Simulation summary

1. orthorhombic CrSnO(BO₃) in Pnma: r2SCAN+U unit cell volume (28 atoms) 336.0 Å³
2. rhombohedral ditantalum nitride in R3̄m: PET-OMAD-S (machine-learned potential) cell volume V (hexagonal axes, 9 atoms) 118.1 Å³
3. orthorhombic Pb₂TiO₆ in Pbcn: r2SCAN+rVV10 unit cell volume (36 atoms) 445.3 Å³
4. fergusonite lutetium niobate: HSE volume of the conventional unit cell (24 atoms) 285.1 Å³, volume per atom 11.88 Å³